We ran HSE06 on stannite Cu2HgSnS4 and found that its conventional cell volume is 345.4 Å³, its number of formula units Z is 2 and its volume per atom is 21.59 Å³.